compound	symmetry	functional	result
TiV$_{2}$N	P4/nmm	DFT-r2SCAN	quadrupole coupling size (N) 0.532 MHz; highest NQR line (N) 0.431 MHz
BaMgSn	P4/nmm	DFT-r2SCAN	quadrupole coupling size (Mg) 0.900 MHz; highest NQR line (Mg) 0.270 MHz; field gradient Vzz (Sn) 3.42 ×10²¹ V/m²; field gradient's asymmetry (Sn) 0.00
NaCr(CO$_{3}$)(SO$_{4}$)	P2$_{1}$	r2SCAN+U	quadrupole coupling size (Cr) 9.97 MHz; highest NQR line (Cr) 5.19 MHz; field gradient Vzz (C) 2.71 ×10²¹ V/m²; field gradient's asymmetry (C) 0.59; field gradient Vzz (S) 0.94 ×10²¹ V/m²; field gradient's asymmetry (S) 0.09
Sc3IrGa2Al3	P-62m	DFT-r2SCAN	quadrupole coupling size (Ga) 18.7 MHz; highest NQR line (Ga) 9.34 MHz; field gradient Vzz (Al) -2.15 ×10²¹ V/m²; field gradient's asymmetry (Al) 0.60; quadrupole coupling size (Al) 7.62 MHz; highest NQR line (Al) 2.15 MHz
Sr$_{2}$GdTaO$_{6}$ (strontium gadolinium tantalate)	C2/m	DFT-r2SCAN	quadrupole coupling size (Gd) 226 MHz; highest NQR line (Gd) 114 MHz; field gradient Vzz (Ta) -3.92 ×10²¹ V/m²; field gradient's asymmetry (Ta) 0.52; quadrupole coupling size (Ta) 300 MHz; highest NQR line (Ta) 62.5 MHz
ordered Na$_{0.5}$Li$_{0.5}$YF$_{4}$	Cmcm	DFT-r2SCAN	quadrupole coupling size (Li) 0.190 MHz; highest NQR line (Li) 0.096 MHz; field gradient Vzz (Y) -4.28 ×10²¹ V/m²; field gradient's asymmetry (Y) 0.07
Rb2O2	Cmce	DFT-r2SCAN	quadrupole coupling size (O) 18.4 MHz; highest NQR line (O) 5.51 MHz
Li$_{3}$Cu$_{2}$Ge$_{2}$	R$\bar{3}$m	DFT-r2SCAN	quadrupole coupling size (Ge) 60.0 MHz; highest NQR line (Ge) 10.0 MHz
Nb4NiAs	P4/mcc	DFT-r2SCAN	quadrupole coupling size (Ni) 20.1 MHz; highest NQR line (Ni) 10.0 MHz; field gradient Vzz (As) 17.7 ×10²¹ V/m²; field gradient's asymmetry (As) 0.00; quadrupole coupling size (As) 133 MHz; highest NQR line (As) 66.6 MHz
Ca2Mg3Zn	R-3m	DFT-r2SCAN	quadrupole coupling size (Mg) 1.22 MHz; highest NQR line (Mg) 0.355 MHz; field gradient Vzz (Zn) 0.24 ×10²¹ V/m²; field gradient's asymmetry (Zn) 0.00; quadrupole coupling size (Zn) 0.705 MHz; highest NQR line (Zn) 0.211 MHz
ThNbC$_{2}$	Pnma	DFT-r2SCAN	quadrupole coupling size (Nb) 52.4 MHz; highest NQR line (Nb) 8.22 MHz
BaSrAuSi3	Fmmm	DFT-r2SCAN	quadrupole coupling size (Sr) 18.1 MHz; highest NQR line (Sr) 3.00 MHz
Ca$_{2}$Ni$_{3}$AlAs$_{4}$	P$\bar{4}$m2	DFT-r2SCAN	quadrupole coupling size (Al) 1.50 MHz; highest NQR line (Al) 0.449 MHz
Hf$_{2}$NbZn$_{3}$	P4/mmm	DFT-r2SCAN	quadrupole coupling size (Nb) 5.85 MHz; highest NQR line (Nb) 0.975 MHz
LiLa2SbO6	P21/c	DFT-r2SCAN	quadrupole coupling size (La) 59.7 MHz; highest NQR line (La) 12.7 MHz; field gradient Vzz (Sb) -1.45 ×10²¹ V/m²; field gradient's asymmetry (Sb) 0.65; quadrupole coupling size (Sb) 19.0 MHz; highest NQR line (Sb) 5.33 MHz
Ta$_{2}$NbC$_{3}$	Immm	DFT-r2SCAN	quadrupole coupling size (Nb) 11.5 MHz; highest NQR line (Nb) 1.91 MHz
Ca2Ag5Zn4	Fmmm	DFT-r2SCAN	quadrupole coupling size (Zn) 12.4 MHz; highest NQR line (Zn) 3.68 MHz
BaCaMnF$_{7}$	P2$_{1}$/c	r2SCAN+U	quadrupole coupling size (Ca) 2.56 MHz; highest NQR line (Ca) 0.539 MHz; field gradient Vzz (Mn) -6.73 ×10²¹ V/m²; field gradient's asymmetry (Mn) 0.47; quadrupole coupling size (Mn) 53.7 MHz; highest NQR line (Mn) 15.5 MHz
Ti$_{8}$VGe$_{2}$	C2/m	DFT-r2SCAN	quadrupole coupling size (Ge) 21.2 MHz; highest NQR line (Ge) 3.51 MHz
RbBaCrO4	Pnma	r2SCAN+U	quadrupole coupling size (Ba) 62.1 MHz; highest NQR line (Ba) 33.4 MHz; field gradient Vzz (Cr) 9.61 ×10²¹ V/m²; field gradient's asymmetry (Cr) 0.15; quadrupole coupling size (Cr) 34.9 MHz; highest NQR line (Cr) 17.5 MHz
Cs$_{2}$RbCoF$_{6}$	Immm	r2SCAN+U	quadrupole coupling size (Rb) 1.78 MHz; highest NQR line (Rb) 0.965 MHz; field gradient Vzz (Co) 23.6 ×10²¹ V/m²; field gradient's asymmetry (Co) 0.08; quadrupole coupling size (Co) 240 MHz; highest NQR line (Co) 51.4 MHz
ZnCoTeO6	P-31c	r2SCAN+U	quadrupole coupling size (Co) 138 MHz; highest NQR line (Co) 29.6 MHz; field gradient Vzz (Te) 5.49 ×10²¹ V/m²; field gradient's asymmetry (Te) 0.00; field gradient Vzz (O) -13.1 ×10²¹ V/m²; field gradient's asymmetry (O) 0.32
ordered Cs$_{0.5}$Li$_{0.5}$LaS$_{2}$	Cmcm	r2SCAN+rVV10	quadrupole coupling size (Li) 0.067 MHz; highest NQR line (Li) 0.036 MHz; field gradient Vzz (La) 3.26 ×10²¹ V/m²; field gradient's asymmetry (La) 0.36; quadrupole coupling size (La) 16.3 MHz; highest NQR line (La) 3.44 MHz
rhombohedral UBi₃Na₃Se₈	R3̄m	r2SCAN+rVV10	quadrupole coupling size (Bi) 62.4 MHz; highest NQR line (Bi) 9.62 MHz
NaLaP$_{2}$O$_{7}$	Pnma	DFT-r2SCAN	quadrupole coupling size (La) 48.2 MHz; highest NQR line (La) 10.3 MHz
VCr2Ni9	P4/mmm	DFT-r2SCAN	quadrupole coupling size (Cr) 0.765 MHz; highest NQR line (Cr) 0.382 MHz
CaPdPtGa$_{2}$	I$\bar{4}$m2	DFT-r2SCAN	quadrupole coupling size (Pd) 30.4 MHz; highest NQR line (Pd) 9.12 MHz; field gradient Vzz (Ga) 2.16 ×10²¹ V/m²; field gradient's asymmetry (Ga) 0.21; quadrupole coupling size (Ga) 8.92 MHz; highest NQR line (Ga) 4.50 MHz
Ca$_{2}$VPt$_{4}$Ge$_{3}$	P$\bar{4}$m2	DFT-r2SCAN	quadrupole coupling size (V) 1.98 MHz; highest NQR line (V) 0.383 MHz
Sr$_{2}$Au$_{15}$Sb$_{2}$	R$\bar{3}$m	DFT-r2SCAN	quadrupole coupling size (Sb) 65.8 MHz; highest NQR line (Sb) 19.8 MHz
PbAc$_{2}$I$_{2}$	R$\bar{3}$m	r2SCAN+rVV10	quadrupole coupling size (I) 61.7 MHz; highest NQR line (I) 18.5 MHz
Ba$_{2}$MgB$_{2}$S$_{6}$	C2/m	DFT-r2SCAN	quadrupole coupling size (Mg) 9.73 MHz; highest NQR line (Mg) 2.88 MHz; field gradient Vzz (B) 2.46 ×10²¹ V/m²; field gradient's asymmetry (B) 0.00; quadrupole coupling size (B) 2.41 MHz; highest NQR line (B) 1.20 MHz
Sc$_{2}$AlCrS$_{6}$	R3	DFT-r2SCAN	quadrupole coupling size (Cr) 1.84 MHz; highest NQR line (Cr) 0.919 MHz